Calculated properties

At the vdW-DF2 level, TbInO3 in P63cm shows a volume of the conventional unit cell of 457.8 Å³ and a number of formula units Z of 6.

According to DFT-PBEsol, HfGe2SiO8 in I-4m2 has a unit cell volume of 254.8 Å³ and a number of formula units Z of 2.

According to DFT-r2SCAN, Li2Sm in P63/mmc has a volume of the conventional unit cell (Z = 4) of 297.8 Å³.

According to SevenNet-0 (machine-learned potential), RbLiNb2O6 in R32 has a unit cell volume (hexagonal axes) of 388.6 Å³, a number of formula units Z of 3 and a volume per atom of 12.95 Å³.

According to r2SCAN+rVV10, Ba4N2Te in P2/m has a unit cell volume (Z = 1) of 232.5 Å³.

At the MACE-MPA-0 (machine-learned potential) level, La2TaNbO8 in C2 shows a unit-cell volume of 340.9 Å³ and a number of atoms in the cell of 24.

At the N12-SX level, In3YSb2Te6 in Cm shows a cell volume of 836.3 Å³ and a number of atoms in the cell of 24.

According to DFT-r2SCAN, Hf2Ge2SbTe in P4mm has a unit cell volume (Z = 1) of 126.1 Å³.